First-principles data

crystal; symmetry; theory; result
Ba5Bi2O2; P4/mmm; r2SCAN+rVV10; "zz component of the O electric-field-gradient tensor in its principal axis system -1.05 ×10²¹ V/m²; asymmetry parameter of the electric field gradient at O 0.00; magnitude of the O quadrupole coupling constant 0.651 MHz; highest ν_NQR(O) 0.195 MHz"
rhombohedral LaCo2Ru; #166; DFT-r2SCAN; "zz component of the La electric-field-gradient tensor in its principal axis system -15.1 ×10²¹ V/m²; asymmetry parameter of the electric field gradient at La 0.00; magnitude of the La quadrupole coupling constant 75.3 MHz; highest ν_NQR(La) 16.1 MHz; zz component of the Co electric-field-gradient tensor in its principal axis system 7.32 ×10²¹ V/m²; asymmetry parameter of the electric field gradient at Co 0.00"
tetragonal BaSr2SbN; #123; r2SCAN+rVV10; "zz component of the N electric-field-gradient tensor in its principal axis system -1.82 ×10²¹ V/m²; asymmetry parameter of the electric field gradient at N 0.00; magnitude of the N quadrupole coupling constant 0.898 MHz; highest ν_NQR(N) 0.674 MHz"
monoclinic Sr2MnSnCl8; #10; r2SCAN+U+rVV10; "zz component of the Sr electric-field-gradient tensor in its principal axis system 1.50 ×10²¹ V/m²; asymmetry parameter of the electric field gradient at Sr 0.23; magnitude of the Sr quadrupole coupling constant 11.1 MHz; highest ν_NQR(Sr) 1.84 MHz; zz component of the Mn electric-field-gradient tensor in its principal axis system 1.06 ×10²¹ V/m²; asymmetry parameter of the electric field gradient at Mn 0.38"
Ba3Pt3Sn; Cmcm; DFT-r2SCAN; "zz component of the Sn electric-field-gradient tensor in its principal axis system -4.96 ×10²¹ V/m²; asymmetry parameter of the electric field gradient at Sn 0.65"
orthorhombic Na8Sb2Po; #71; r2SCAN+rVV10; "zz component of the Sb electric-field-gradient tensor in its principal axis system -5.13 ×10²¹ V/m²; asymmetry parameter of the electric field gradient at Sb 0.37; magnitude of the Sb quadrupole coupling constant 67.3 MHz; highest ν_NQR(Sb) 19.7 MHz; zz component of the Po electric-field-gradient tensor in its principal axis system 16.4 ×10²¹ V/m²; asymmetry parameter of the electric field gradient at Po 0.41"
tetragonal PbMgSnBr6; #102; r2SCAN+rVV10; "zz component of the Sn electric-field-gradient tensor in its principal axis system -2.25 ×10²¹ V/m²; asymmetry parameter of the electric field gradient at Sn 0.53"
tetragonal NbNi5Zn4; #123; DFT-r2SCAN; "zz component of the Nb electric-field-gradient tensor in its principal axis system -4.14 ×10²¹ V/m²; asymmetry parameter of the electric field gradient at Nb 0.00; magnitude of the Nb quadrupole coupling constant 32.0 MHz; highest ν_NQR(Nb) 5.34 MHz"
triclinic CuAsO2; #2; r2SCAN+rVV10; "zz component of the Cu electric-field-gradient tensor in its principal axis system -8.39 ×10²¹ V/m²; asymmetry parameter of the electric field gradient at Cu 0.17; magnitude of the Cu quadrupole coupling constant 44.6 MHz; highest ν_NQR(Cu) 22.4 MHz; zz component of the As electric-field-gradient tensor in its principal axis system -26.0 ×10²¹ V/m²; asymmetry parameter of the electric field gradient at As 0.61"
hexagonal Ba2Eu3Si7; #189; DFT-r2SCAN; "zz component of the Ba electric-field-gradient tensor in its principal axis system -3.49 ×10²¹ V/m²; asymmetry parameter of the electric field gradient at Ba 0.00; magnitude of the Ba quadrupole coupling constant 19.9 MHz; highest ν_NQR(Ba) 9.97 MHz; zz component of the Eu electric-field-gradient tensor in its principal axis system 3.20 ×10²¹ V/m²; asymmetry parameter of the electric field gradient at Eu 0.20"
monoclinic KSc5Po8; #12; r2SCAN+rVV10; "zz component of the K electric-field-gradient tensor in its principal axis system 0.83 ×10²¹ V/m²; asymmetry parameter of the electric field gradient at K 0.98; magnitude of the K quadrupole coupling constant 1.22 MHz; highest ν_NQR(K) 0.698 MHz"
KAuCl2; R-3m; r2SCAN+rVV10; "zz component of the K electric-field-gradient tensor in its principal axis system 0.81 ×10²¹ V/m²; asymmetry parameter of the electric field gradient at K 0.00; magnitude of the K quadrupole coupling constant 1.18 MHz; highest ν_NQR(K) 0.589 MHz; zz component of the Cl electric-field-gradient tensor in its principal axis system 16.7 ×10²¹ V/m²; asymmetry parameter of the electric field gradient at Cl 0.00"